DFT results

crystal & symmetry & theory & magnetization M [μ_B/atom] \\
\hline
ilmenite-type MgSnO3 & R-3 & PBE0 & 0.00 \\